Formula & Symmetry & Functional & Remark & Magnetic moment [μB/formula unit] \\
\hline
InBi$_3$Te$_4$ & Pm & r2SCAN+rVV10 & - & 0.00 \\
ScO(OH) (scandium oxyhydroxide) & P6$_3$mc & r2SCAN+rVV10 & - & 0.00 \\
Ti4Mn4Al & I4mm & r2SCAN & - & 0.00 \\
ZnFe$_4$ & R-3m & r2SCAN & - & 10.29 \\
Al$_{16}$P$_8$I$_{13}$Br$_{11}$ & P1 & PBE0 & - & 0.00 \\
NaSbP2S6 & P21 & r2SCAN+rVV10 & - & 0.00 \\
Fe$_3$S$_4$ (iron(II,III) sulfide) & Fd-3m & PBEsol & - & 1.83 \\
Cu$_2$MgCl$_6$ & C2/m & HSE06 & another spin order may be lower & 2.00 \\